{"compound": "Sc3HfN4", "space_group": "Cmmm", "method": "DFT (r2SCAN)", "transport spin polarisation Pt (negative for minority spin) [%]": 0.00, "min. plasma freq. over all directions [eV]": 5.02, "ωp (maximum over directions) [eV]": 5.23, "ρλ product [10⁻¹⁶ Ω m²]": 16.4, "ρλ along the best axis [10⁻¹⁶ Ω m²]": 16.0, "ρ × λ (worst-case axis) [10⁻¹⁶ Ω m²]": 17.3}